Simulation summary

| Crystal | Space group | System | Functional | Remark | Result | experiment |
|---|---|---|---|---|---|---|
| SbS2 | #12 | - | r2SCAN+rVV10 shifted to the HSE06 gap | - | refractive index at 589 nm for light polarized nearly perpendicular to the ab plane 3.52; refractive index nb at 589 nm 3.95; 589 nm refractive index along an indicatrix axis inclined at 5° to a 4.42 | - |
| film of Pd on AlP(001) | - | - | r²SCAN | - | interface energy per unit area -1.43 J m⁻² | - |
| ZrAuAl | #186 | - | r2SCAN+SOC | - | DOS within ~0.2 eV of EF 0.266 states/eV per atom | - |
| Mg2GeSe4 | #62 | antisite Mg on the Ge sublattice (MgGe) | r2SCAN with HSE06 band edges | further charges may be stable | number of unpaired electrons (q = +2) 0.00; number of unpaired electrons (q = -1) 1; number of unpaired electrons (q = -2) 0.00 | - |
| Ti2Rh2Zn3 | #12 | - | r²SCAN | - | reflectance dip wavelength 420 nm; dip reflectivity R_dip 45 % | - |
| NaBa3TaS6 | #167 | at T = 300 K | r2SCAN+rVV10 | - | median phonon MFP for thermal transport 35 nm; median vg of heat-carrying phonons 2.2 km/s; median lifetime of heat-carrying phonons 15 ps | - |
| CuAuO2 | #12 | - | r²SCAN | - | N(EF) with SOC 0.46 per eV per atom | - |
| KPu3Br8 | #221 | - | r2SCAN+rVV10 | - | m(Pu) 5.41 Bohr magnetons | - |
| Rh3Zn2Sn | #164 | - | PBEsol + SOC | - | Eliashberg coupling constant λ 0.07; percentage of the electron-phonon coupling constant λ from the three lowest branches 32 %; Tc 0.00 K; anisotropic superconducting transition temperature 0.00 K; renormalized Sommerfeld coefficient γ0(1 + λep) 4.1 mJ/(K² mol of formula units); density of states at the Fermi level for both spins 0.27 per eV per atom | - |
| K3LaTb2Se6 | C2/m | - | HSE06 | 4f levels left out | calculated energy band gap 2.80 eV | - |
| NaFe2I2Br6 | #2 | - | r2SCAN+U+rVV10 | - | Bader volume averaged over Na sites 9.6 Å^3; Bader volume averaged over Fe sites 12.9 Å^3; Bader volume averaged over I sites 47.4 Å^3; Bader volume averaged over Br sites 40.3 Å^3 | - |
| Ba2LiO2F | R-3m | - | SevenNet-0 (machine-learned potential) | - | lowest q = 0 optical phonon frequency ν_opt (minus sign if imaginary) 34.39 1/cm | - |
| Ti2CBi | #59 | - | r2SCAN+rVV10 | - | calculated energy band gap 0.00 eV | - |
| Tl2MnBr4Cl2 | #139 | - | evGW@r2SCAN | - | calculated energy band gap 2.48 eV | - |
| ordered PbSe0.375Te0.625 | #10 | Sb on the Te site (SbTe) (site 1 of 3), 1-in-10 replacement | LDA | doubtful | substitutional energy 1.11 eV | - |
| FrNiInF6 | #74 | - | r2SCAN+U | - | Néel transition temperature 16 K; T_ord (mean field) 53 K; Weiss temperature θW -53 K; energy span of the magnon dispersion 14 meV; speed of the fastest magnons 7.6 km/s; lowest magnon propagation speed 1.8 km/s | - |
| C17H15ClO2 | #4 | - | r2SCAN+rVV10 | - | conduction-band effective mass along a 3.2 m₀; electron effective mass me* along the b direction 13 m₀; conduction-band effective mass along c 24 m₀ | - |
| Cs2Pb3Br8 | #12 | - | r2SCAN+rVV10 | - | nearest-neighbour Pb–Br distance 2.96 Å; nearest-neighbour Cs–Br distance 3.53 Å | - |
| CuMg14FeO16 | #47 | - | r2SCAN+U | - | magnetization 0.14 T; P(EF) 20 % | - |
| SrCO3 | #11 | - | r²SCAN | - | K0 63 GPa | SrCO3 (strontianite (aragonite type), Pnma): bulk modulus = 59 GPa (single crystal, 298 K, adiabatic, from single-crystal stiffnesses, Brillouin spectroscopy) |
| orthorhombic GeSe | - | - | rev-vdW-DF2 | - | D_calc 5.36 g/cm3; energy above the lowest-energy combination of other phases 7 meV per atom | density = 5.6 g/cm³ (orthorhombic, 298 K) |
| Zr5Ge4 | P41212 | - | r²SCAN | - | Zr 4d PDOS at EF (states/eV/Zr atom) 0.88; Ge 4s PDOS at EF (states/eV/Ge atom) 0.008; Ge 4p PDOS at EF (states/eV/Ge atom) 0.12 | - |
| LaZrCo10 | #47 | - | r²SCAN | - | Bader volume averaged over La sites 19.7 Å^3; Bader volume averaged over Zr sites 13.9 Å^3; Bader volume averaged over Co sites 13.2 Å^3 | - |
| Na5Sm4Si4O16F | I-4 | - | r²SCAN | - | elastic tensor component C16 -2.4 GPa | - |
| CaBiSbO6 | #163 | electrons as charge carriers | r2SCAN + SOC | - | Seebeck coefficient at 600 K and a carrier concentration of 1e+18 cm⁻³ -490 uV/K; Seebeck coefficient at 600 K and a carrier concentration of 1e+19 cm⁻³ -295 uV/K; Seebeck coefficient at 600 K and a carrier concentration of 1e+20 cm⁻³ -125 uV/K | - |
| Cs2Pm2PaSe6 | C2/m | - | r2SCAN+rVV10 | - | nearest-neighbour Pa–Se distance 2.87 Å; nearest-neighbour Pm–Se distance 2.94 Å; nearest-neighbour Cs–Se distance 3.61 Å | - |
| CoVAsO6 | #163 | - | r2SCAN+U | - | Weiss temperature θW -25 K | - |
| LiCa4InAs4 | #4 | - | r²SCAN | - | E_f -1.20 eV/atom | - |
| PrOBr | P4/nmm | holes | r2SCAN + SOC | - | peak τ-scaled power factor σS²/τ at room temperature 15 ×10¹⁰ W/(m K² s); peak τ-scaled power factor σS²/τ at 600 K 32 ×10¹⁰ W/(m K² s); peak τ-scaled power factor σS²/τ at 900 K 46 ×10¹⁰ W/(m K² s) | - |
| Ti4SnTe8 | #166 | - | r2SCAN+rVV10 | - | Ti 3d PDOS at EF (states/eV/Ti atom) 1.46; Sn 5s PDOS at EF (states/eV/Sn atom) 0.027; Sn 5p PDOS at EF (states/eV/Sn atom) 0.14; Te 5s PDOS at EF (states/eV/Te atom) 0.009; Te 5p PDOS at EF (states/eV/Te atom) 0.12 | - |
| Ti3SnO8 | Immm | - | r²SCAN | - | B/G 2.06; longitudinal speed of sound 8.67 km/s; transverse sound velocity 4.70 km/s; average speed of sound 5.25 km/s; Debye temperature 706 K; κ_min 2.1 W/m·K | - |
| MgPtAgIn | #216 | constrained to the MgPtCuIn lattice | WC | - | DOS within ~0.2 eV of EF 0.278 states/eV per atom; ⟨vF⟩ 11.97 10⁵ m/s | - |